crystal  space group  method  remark  result
CaOsS$_3$  No. 221  PBE  -  unit cell volume 104.9 Å³; number of atoms in the cell 5; volume per atom 20.97 Å³
Cs$_2$PbClI$_3$  No. 71  PET-OMat-S (machine-learned potential)  -  volume of the conventional unit cell (Z = 2) 723.2 Å³
Ho3NSe3  C2/c  r²SCAN  -  unit-cell volume (56 atoms) 1337 Å³
Sc$_4$InN$_5$  No. 71  PBE0  -  unit-cell volume 230.9 Å³; number of formula units Z 2; volume per atom 11.55 Å³
Ca$_3$Al$_2$Si$_3$S$_{12}$  No. 230  r²SCAN  -  unit cell volume (160 atoms) 3237 Å³
CsHf$_4$Ta$_2$Te$_2$Se$_2$  No. 115  r2SCAN+rVV10  -  unit cell volume (11 atoms) 297.0 Å³
Zn$_3$SnTe$_4$  No. 121  HSE06  -  unit cell volume 525.7 Å³; number of atoms in the cell 16
Cd$_2$ZnSeTe$_2$  No. 156  revTPSS  -  conventional cell volume 183.1 Å³; number of atoms in the cell 6
TaZrCu  I4mm  r²SCAN  -  unit cell volume (Z = 2) 104.1 Å³
LiSr$_2$RuO$_6$  No. 87  N12  -  cell volume 234.9 Å³; number of atoms in the cell 20
Hf4SnGeN2  P-6m2  r²SCAN  -  unit cell volume 127.1 Å³; number of atoms in the cell 8
Ge$_2$Se$_3$  No. 15  r²SCAN  doubtful: it relaxed to a cell whose proportions differ from the given one's by over 8%  unit cell volume 522.1 Å³; number of formula units Z 4
Zn$_2$BrF$_3$  No. 4  r²SCAN  -  volume of the conventional unit cell 208.8 Å³; number of atoms in the cell 12
WTiSiGe$_3$  No. 5  r²SCAN  -  unit cell volume (Z = 2) 180.8 Å³
InGa6P2N2Sb3  Cm  PET-OMat-S (machine-learned potential)  -  unit cell volume 603.8 Å³; number of formula units Z 2
Si$_3$GeC$_6$  No. 8  MACE-MPA-0 (machine-learned potential)  -  cell volume V 201.7 Å³; number of formula units Z 2
SnGeSi4  Imm2  PBEsol  -  volume of the conventional unit cell 271.0 Å³; number of formula units Z 2; volume per atom 22.58 Å³
Cs$_2$PtF$_6$  No. 164  LDA  -  unit-cell volume (9 atoms) 150.5 Å³
LaYGa2O6  P4/mmm  r²SCAN  -  volume of the unit cell (Z = 1) 112.9 Å³; volume per atom 11.29 Å³
Mg$_2$AgBi  No. 123  r²SCAN  -  conventional cell volume 89.32 Å³; number of atoms in the cell 4; volume per atom 22.33 Å³
beta-B$_2$O$_3$  No. 36  r2SCAN+rVV10  -  volume of the conventional unit cell (Z = 4) 147.6 Å³
ScCdInO4  R3m  LDA  -  unit cell volume (hexagonal axes) 277.2 Å³; number of atoms in the cell 21
BaAuO2  C2/m  r²SCAN  -  cell volume (Z = 4) 288.8 Å³
B1 AgCl  -  PBE  -  unit-cell volume (Z = 4) 176.6 Å³; volume per atom 22.07 Å³